Pd(100)|MgO|NiO|MgO at −0.7% strain; PBE+U; work function 3.50 eV; ordering energy 108 meV; film's stress -26.6 N/m; work of separation 0.684 J/m²
Ag(100)|NiO|NiO|NiO at +0.6% strain; VASP (PBE+U); work function 3.54 eV; ordering energy 59.1 meV; work of separation 0.469 J/m²